Q: What does DD-RSH-CAM give for arsenic on the germanium site in high-temperature GeSe2 (reduced coordinates (0.16, 0.5, 0.3), position 4e)?
A: The (+/0) donor level above the valence band is 1.61 eV, the (+/0) donor level below the conduction band is 1.64 eV, the (0/-) acceptor level above the valence band is 2.05 eV and the (0/-) acceptor level below the conduction band is 1.20 eV.

Task: estimate the DFT-HSE06 result for Al on Ge's site in Y4Ti3GeO14 (R-3m).
Answer: (2+/+) double donor level above the valence band 0.84 eV, (2+/+) double donor level below the conduction band 3.65 eV, (+/-) transition level above the valence band 0.99 eV and (+/-) transition level below the conduction band 3.50 eV

Q: What does r2SCAN with HSE06 band edges give for Nd on Rb's site in RbNdMo2O8 (Pbcn) (remark: 4f levels left out)?
A: The (2+/+) double donor level above the valence band is 4.28 eV and the (2+/+) double donor level below the conduction band is 0.85 eV.

Q: What does DFT-HSE06 give for an antimony vacancy defect in Sr5Al2Sb6 (Pnma) (4c site (0.5, 0.25, 0.91)) (remark: further charges may be stable)?
A: The (+/-) transition level above the valence band is 1.23 eV and the (+/-) transition level below the conduction band is 0.06 eV.